amorphous Al<sub>23.6</sub>Hf<sub>18.5</sub>O<sub>29</sub>N<sub>29</sub> / r2SCAN+rVV10 (remark: a learned potential made the glass) / phonon heat capacity C<sub>v</sub>(100 K) in the harmonic approximation: 0.129 kJ/(kg K) / phonon heat capacity C<sub>v</sub>(150 K) in the harmonic approximation: 0.203 kJ/(kg K) / phonon heat capacity C<sub>v</sub>(200 K) in the harmonic approximation: 0.267 kJ/(kg K) / phonon heat capacity C<sub>v</sub>(250 K) in the harmonic approximation: 0.319 kJ/(kg K) / phonon heat capacity C<sub>v</sub>(300 K) in the harmonic approximation: 0.359 kJ/(kg K) / phonon heat capacity C<sub>v</sub>(400 K) in the harmonic approximation: 0.413 kJ/(kg K)
Sc4SbS3 in P63/mmc / DFT-r2SCAN / absorption cross section per unit volume of a small sphere in water from 400 to 700 nm: 34 μm²/μm³ / absorption cross section per unit volume of a small sphere in water from 700 to 1350 nm: 8.0 μm²/μm³
intermetallic Pr<sub>5</sub>NiPb<sub>3</sub> in #193 / DFT-r2SCAN / atomic volume: 30.7 Å³/atom
magnesium silver arsenide MgAgAs in #129 / DFT-r2SCAN / lowest optical-branch frequency at the BZ center (negative for an imaginary mode): 55.96 cm⁻¹
C18H22CuN4O6 in P-1 / r2SCAN+rVV10 / mean atoms-in-molecules (AIM) basin volume for N: 13.4 Å^3 / mean atoms-in-molecules (AIM) basin volume for H: 5.8 Å^3 / mean atoms-in-molecules (AIM) basin volume for Cu: 12.0 Å^3 / mean atoms-in-molecules (AIM) basin volume for C: 9.0 Å^3 / mean atoms-in-molecules (AIM) basin volume for O: 17.2 Å^3
thallium nickel protactinium oxide Tl<sub>3</sub>Ni<sub>2</sub>PaO<sub>6</sub> in #12 / r2SCAN+U / E(VB) − E(VB−1) in the spin channel of the valence-band maximum: 0.00 eV
yttrium bismuth selenide YBiSe<sub>3</sub> in #160 / r2SCAN+rVV10 (remark: without LO-TO splitting) / highest Γ-point phonon frequency: 211 cm⁻¹
amorphous Si3N4, interstitial H, mean over sites / DFT-r2SCAN (remark: the same calculation in HSE06 failed its lab check in oxides; a learned potential made the glass) / transition level ε(+/0) measured from the VBM: 1.99 eV / transition level ε(0/-) measured from the VBM: 1.40 eV / transition level ε(+/-) measured from the VBM: 1.69 eV